Q: What does r2SCAN+SOC give for MoNiSi2 (space group P4/nmm)?
A: The volume of the conventional unit cell (8 atoms) is 103.4 Å³.

Task: estimate the r2SCAN+U result for LiAlMo4O8 (space group F-43m, #216).
Answer: volume of the conventional unit cell (Z = 4) 596.4 Å³ and volume per atom 10.65 Å³

Task: estimate the r2SCAN+rVV10 result for Zn2SiTe4 (space group I-42m).
Answer: volume of the conventional unit cell (Z = 2) 419.0 Å³

Q: What does r2SCAN+rVV10 give for AgZn2Te3 (space group Cc, #9)?
A: The volume of the conventional unit cell is 690.7 Å³ and the number of formula units Z is 4.

Q: What does r2SCAN meta-GGA give for Cr3Ir (space group Pm-3n, #223)?
A: The volume of the conventional unit cell (Z = 2) is 104.9 Å³.

Task: estimate the SevenNet-0 (machine-learned potential) result for SiWO5 (space group C2/c, #15).
Answer: volume of the conventional unit cell 373.9 Å³, number of formula units Z 4 and volume per atom 13.35 Å³

Q: What does r2SCAN meta-GGA give for Y6UO12 (space group R-3, #148)?
A: The volume of the conventional unit cell (hexagonal axes) is 802.6 Å³ and the number of formula units Z is 3.

Q: What does PET-OMat-S (machine-learned potential) give for MoCr2InB4 (space group Pmmm, #47)?
A: The volume of the conventional unit cell is 81.65 Å³, the number of formula units Z is 1 and the volume per atom is 10.21 Å³.

Task: estimate the r2SCAN meta-GGA result for LaTcN3 (space group C2/c, #15).
Answer: volume of the conventional unit cell (Z = 8) 644.8 Å³

Q: What does HSEsol give for RbTlCl2 (space group Pmma, #51)?
A: The volume of the conventional unit cell (8 atoms) is 244.5 Å³.

Q: What does DFT (PBEsol) give for orthorhombic GeTe?
A: The volume of the conventional unit cell (8 atoms) is 211.4 Å³.

Q: What does r2SCAN meta-GGA give for ScGe3N5 (space group P63/mmc, #194)?
A: The volume of the conventional unit cell (Z = 2) is 184.9 Å³.